tetragonal Ti2CoIr2CuIn2 (No. 115) was studied in r2SCAN, where its mean Bader basin volume (Ti) equals 9.8 Å³, its mean Bader basin volume (Co) equals 13.7 Å³, its mean Bader basin volume (Ir) equals 22.6 Å³, its mean Bader basin volume (Cu) equals 13.6 Å³ and its mean Bader basin volume (In) equals 15.2 Å³.